Computed values

r2SCAN gives MgCu$_2$SiSe$_4$ (I$\bar{4}$2m) a maximum Pockels coefficient r$_{max}$ of 1.66 pm/V, a largest product of the cubed refractive index and the Pockels coefficient of 32.5 pm/V and a maximum electro-optic figure of merit n³r/ε (ε along the field) of 3.53 pm/V.
r2SCAN and r2SCAN+rVV10 gives CsSmGeS4 (P212121) a maximum Pockels coefficient r$_{max}$ of 0.71 pm/V, a largest product of the cubed refractive index and the Pockels coefficient of 6.51 pm/V and a maximum electro-optic figure of merit n³r/ε (ε along the field) of 0.68 pm/V.
r2SCAN predicts that In$_2$Ca$_3$O$_6$ (Pmc2$_1$) has a maximum Pockels coefficient r$_{max}$ of 2.55 pm/V, a largest product of the cubed refractive index and the Pockels coefficient of 19.2 pm/V and a maximum electro-optic figure of merit n³r/ε (ε along the field) of 1.01 pm/V.
r2SCAN and r2SCAN+rVV10 predicts that BaSrMgBi2 (Cmc21) has a maximum Pockels coefficient r$_{max}$ of 2.08 pm/V, a largest product of the cubed refractive index and the Pockels coefficient of 67.8 pm/V and a maximum electro-optic figure of merit n³r/ε (ε along the field) of 3.83 pm/V.
r2SCAN predicts that Ag$_3$SiF$_7$ (Cm) has a maximum Pockels coefficient r$_{max}$ of 4.24 pm/V, a largest product of the cubed refractive index and the Pockels coefficient of 21.8 pm/V and a maximum electro-optic figure of merit n³r/ε (ε along the field) of 1.94 pm/V.
r2SCAN and r2SCAN+rVV10 gives MoW$_3$Te$_2$Se$_6$ (P$\bar{6}$m2) a maximum Pockels coefficient r$_{max}$ of 0.07 pm/V, a largest product of the cubed refractive index and the Pockels coefficient of 4.74 pm/V and a maximum electro-optic figure of merit n³r/ε (ε along the field) of 0.29 pm/V.
r2SCAN and r2SCAN+rVV10 predicts that MgCd4Te5 (R3m) has a maximum Pockels coefficient r$_{max}$ of 5.83 pm/V, a largest product of the cubed refractive index and the Pockels coefficient of 106 pm/V and a maximum electro-optic figure of merit n³r/ε (ε along the field) of 10.9 pm/V.
r2SCAN gives Sr2(NO3)(OH)3 (P-62m) a maximum Pockels coefficient r$_{max}$ of 0.08 pm/V, a largest product of the cubed refractive index and the Pockels coefficient of 0.39 pm/V and a maximum electro-optic figure of merit n³r/ε (ε along the field) of 0.05 pm/V.